Calculated properties

Sr2Ag3Sn [Pmc2_1] | DFT-r2SCAN | optical dielectric constant (real part, 633 nm) -3.6 | imaginary part of the dielectric function at 633 nm 18
Pd2PtZn5 [I4/mmm] | DFT-r2SCAN | optical dielectric constant (real part, 633 nm) -15 | imaginary part of the dielectric function at 633 nm 8.5
TmPtP [P-6m2] | DFT-r2SCAN | optical dielectric constant (real part, 633 nm) 3.1 | imaginary part of the dielectric function at 633 nm 15
CsIr2As2 [I4/mmm] | DFT-r2SCAN | optical dielectric constant (real part, 633 nm) 9.6 | imaginary part of the dielectric function at 633 nm 7.0